DFT results

compound	space group	method	result
HoCu4Cd	F-43m, No. 216	r²SCAN	conventional cell volume 361.2 Å³; number of formula units Z 4; volume per atom 15.05 Å³
Al5InP2As4	P3m1	r²SCAN	unit cell volume 274.7 Å³; number of atoms in the cell 12
TaCoOsGe	F-43m, No. 216	r²SCAN	conventional cell volume (16 atoms) 228.8 Å³; volume per atom 14.30 Å³
TiPd2Au	Pmmn, No. 59	r²SCAN	cell volume 123.7 Å³; number of formula units Z 2
L12 PdFe3	-	GGA-PBE	cell volume (4 atoms) 51.74 Å³
NaSc2F7	Cmmm	r²SCAN	conventional cell volume (Z = 2) 271.6 Å³
brownmillerite Sr2Co2O5	Ima2, No. 46	GGA-PBE	volume of the conventional unit cell 479.5 Å³; number of formula units Z 4
Bi4MnS7	P-3m1, No. 164	r2SCAN+rVV10	conventional cell volume (12 atoms) 295.7 Å³